| formula | symmetry | functional | result |
|---|---|---|---|
| Hf3Ta2Se9Te | P3m1 | rVV10 | unit cell volume 376.0 Å³; number of atoms in the cell 15 |
| Fr₂LiYbCl₆ | Fm3̄m | r2SCAN+rVV10 | cell volume (Z = 4) 1128 Å³ |
| Ga2Al2P3Sb | Cm | MACE-MPA-0+D3(BJ) (machine-learned potential) | cell volume V 352.8 Å³; number of formula units Z 2 |
| InGa₃B₃As₇ | R3m | PBEsol | volume of the conventional unit cell (hexagonal axes, Z = 3) 810.2 Å³ |
| MgScZnPt | P4mm | rSCAN | cell volume (Z = 1) 69.77 Å³ |
| Sc₃Hf₉AsTe₂₃ | P31m | r2SCAN | volume of the unit cell 1131 Å³; number of atoms in the cell 36 |
| gray arsenic | R3̄m | vdW-DF3-opt1 | unit cell volume (hexagonal axes) 128.7 Å³; number of atoms in the cell 6 |
| BaNa2GeSSe3 | P1 | r2SCAN | volume of the conventional unit cell (8 atoms) 215.8 Å³ |